DFT results

BaZnSb2 (space group P4/nmm, #129); r²SCAN+rVV10; unit cell volume (8 atoms) 237.9 Å³
ZnCd3Hg2S4Se2 (space group P1, #1); r²SCAN; unit cell volume (12 atoms) 307.7 Å³
NbPd2Pt3 (space group P21/m, #11); r²SCAN; unit cell volume 184.3 Å³; number of formula units Z 2; volume per atom 15.36 Å³
AlB2-type YB2 (space group P6/mmm); r²SCAN; unit cell volume (3 atoms) 36.44 Å³
Hg2SeS (space group P3m1); GGA-PBE; unit cell volume 115.7 Å³; number of atoms in the cell 4
Ga7AlO12 (space group P-1); r²SCAN; unit cell volume 413.6 Å³; number of formula units Z 2
IrZn (space group Pm-3m, #221); r²SCAN; unit cell volume 27.06 Å³; number of formula units Z 1
antiperovskite Li3SeH; r²SCANh; unit cell volume (Z = 1) 60.49 Å³; volume per atom 12.10 Å³